Computed values

When Sr2InWO6 [P2_1/c, no. 14] is calculated with r2SCAN+U, the stiffness matrix element C44 is 67.2 GPa, the stiffness matrix element C55 is 74.0 GPa, the stiffness matrix element C66 is 77.9 GPa, the stiffness matrix element C15 is -2.4 GPa, the stiffness matrix element C25 is 2.6 GPa and the stiffness matrix element C35 is 4.5 GPa.
We ran r2SCAN+rVV10 and r2SCAN on AgAlP2Se6 [C2] and found that its stiffness matrix element C44 is 6.8 GPa, its stiffness matrix element C55 is 7.2 GPa, its stiffness matrix element C66 is 30.9 GPa, its stiffness matrix element C15 is 0.6 GPa, its stiffness matrix element C25 is -1.2 GPa and its stiffness matrix element C35 is -0.2 GPa.
We ran DFT-r2SCAN on Y3CuGe3 [C2/m, no. 12] and found that its stiffness matrix element C46 is 3.3 GPa.
When MnScO3 [P2_1/c, no. 14] is calculated with r2SCAN+U, the stiffness matrix element C44 is 88.4 GPa, the stiffness matrix element C55 is 85.9 GPa, the stiffness matrix element C66 is 47.6 GPa, the stiffness matrix element C15 is -37.1 GPa, the stiffness matrix element C25 is -11.8 GPa and the stiffness matrix element C35 is -28.3 GPa.